Within r2SCAN, PdAu6Zn8 [R-3, rhombohedral] is found to have a reflectance (450 nm) of 65 %, a reflectance (550 nm) of 73 %, a reflectance (633 nm) of 78 % and a reflectance (650 nm) of 78 %.

MoRh2Al8 [Immm, orthorhombic] was studied in r2SCAN, where its reflectance (450 nm) equals 45 %, its reflectance (550 nm) equals 44 %, its reflectance (633 nm) equals 44 % and its reflectance (650 nm) equals 44 %.

Within r2SCAN, BaPdIn2 [Cmcm, orthorhombic] is found to have a reflectance (450 nm) of 49 %, a reflectance (550 nm) of 50 %, a reflectance (633 nm) of 52 % and a reflectance (650 nm) of 52 %.

Within r2SCAN, Y4NiAl [P21/m, monoclinic] is found to have a reflectance (450 nm) of 50 %, a reflectance (550 nm) of 53 %, a reflectance (633 nm) of 53 % and a reflectance (650 nm) of 53 %.

Within r2SCAN, Ba2RhPtIn4 [Amm2, orthorhombic] is found to have a reflectance (450 nm) of 48 %, a reflectance (550 nm) of 48 %, a reflectance (633 nm) of 51 % and a reflectance (650 nm) of 52 %.

Ti3Ru2Ag [P4/mmm, tetragonal] was studied in r2SCAN, where its reflectance (450 nm) equals 53 %, its reflectance (550 nm) equals 52 %, its reflectance (633 nm) equals 55 % and its reflectance (650 nm) equals 55 %.

Within r2SCAN, Y6CP2Se3 [C2/m, monoclinic] is found to have a reflectance (450 nm) of 27 %, a reflectance (550 nm) of 25 %, a reflectance (633 nm) of 21 % and a reflectance (650 nm) of 19 %.

Ru2Rh9Pt [P4/mmm] was studied in r2SCAN, where its reflectance (450 nm) equals 77 %, its reflectance (550 nm) equals 81 %, its reflectance (633 nm) equals 82 % and its reflectance (650 nm) equals 81 %.